cubic Ca8N4Se in F-43m by r2SCAN meta-GGA => maximum Pockels coefficient r_max 3.85 pm/V, largest EO figure of merit n³r 84.6 pm/V, max. EO figure of merit n³r/ε_r (ε_r parallel to the field) 5.46 pm/V, optical refractive index 2.802